When GaNaSTe (space group P-3m1, trigonal) (cell parameters taken from InGaSTe) is calculated with r²SCAN+D3(BJ), the min. optical phonon freq. at Γ (imag. as negative) is -51.16 cm^-1.
We ran r²SCAN on RuMg3O6 (space group R-3, rhombohedral) and found that its E_form is -2.12 eV/atom.
When Al2ScN3 (space group Cmc21, orthorhombic) is calculated with GGA-PBEsol, the E_form is -1.53 eV/atom.
When Cr2NiS4 (space group C2/m, monoclinic) is calculated with r²SCAN, the mean atoms-in-molecules (AIM) charge on Ni is 0.86 e, the mean atoms-in-molecules (AIM) charge on Cr is 1.38 e and the mean atoms-in-molecules (AIM) charge on S is -0.91 e.
We ran r²SCAN+rVV10 on Cs4GeSiS6 (space group Cm) and found that its number of electrons in occupied 5p states per Cs atom is 6.0, its mean energy of the filled cesium 5p states measured from the valence band edge is -7.47 eV, its number of electrons in occupied 4s states per Ge atom is 1.2, its mean energy of the filled germanium 4s states measured from the valence band edge is -9.61 eV, its number of electrons in occupied 4p states per Ge atom is 2.2 and its number of electrons in occupied 3p states per Si atom is 2.2.
We ran r²SCAN+rVV10 on Ag2Ge3Te4 (space group C2/m, monoclinic) and found that its number of electrons in occupied 4d states per Ag atom is 9.9, its mean energy of the filled silver 4d states measured from the valence band edge is -4.57 eV, its number of electrons in occupied 4s states per Ge atom is 1.9, its mean energy of the filled germanium 4s states measured from the valence band edge is -7.37 eV, its number of electrons in occupied 4p states per Ge atom is 2.1 and its number of electrons in occupied 5s states per Te atom is 1.8.
We ran r²SCAN+rVV10 on C6H5BrN2O2 (space group Pna21) and found that its electron effective mass is 14.00 mₑ.
When In4Ag6Ba (space group P-6, hexagonal) is calculated with r²SCAN, the bare Drude plasma energy is 5.08 eV, the smallest principal value of unscreened ħω_p is 4.73 eV, the lowest plasmon excitation energy is 8.94 eV, the plasmonic quality factor −ε1/ε2 at 633 nm is 1.1, the percentage of solar radiation absorbed by an opaque slab is 26 % and the daylight transmittance of a 10 nm film is 33 %.
When LaLi2IO6 (space group R-3, rhombohedral) is calculated with r²SCAN, the Eg (r2SCAN, no SOC) is 3.74 eV.
When SnBeAsP (space group Cc, monoclinic) (absolute temperature 600 K) is calculated with r²SCAN, the frequency below which phonons contribute 50% of κL is 48 cm^-1 and the frequency below which phonons contribute 90% of κL is 98 cm^-1.
We ran HSE06+SOC on holes in T-YTaO4 (space group I41/a) and found that its Seebeck coefficient at 900 K and a carrier concentration of 1e+18 cm⁻³ is 840 uV/K, its Seebeck coefficient at 900 K and a carrier concentration of 1e+19 cm⁻³ is 641 uV/K, its Seebeck coefficient at 900 K and a carrier concentration of 1e+20 cm⁻³ is 443 uV/K and its Seebeck coefficient at 900 K and a carrier concentration of 1e+21 cm⁻³ is 245 uV/K.
When Zr3Ru6Sn2Ge (space group Immm) is calculated with PET-OMat-S (machine-learned potential), the transverse acoustic velocity vT in polycrystalline form is 3.161 km/s and the elastic-constant Debye temperature TD is 412.1 K.